DFT results

Q: What does r2SCAN give for AgInCl4 (I-4)?
A: The volume of the conventional unit cell (12 atoms) is 364.2 Å³.

Q: What does r2SCAN give for CaIn₂Te₄ (I422, tetragonal)?
A: The conventional cell volume (14 atoms) is 485.0 Å³.

Q: What does PBEsol give for HfGeS₄ (I4₁/a, tetragonal)?
A: The unit cell volume (Z = 4) is 451.0 Å³.

Task: estimate the PET-OMat-S (machine-learned potential) result for Ni4NbGe3 (Pm).
Answer: cell volume V 108.4 Å³, number of atoms in the cell 8 and volume per atom 13.55 Å³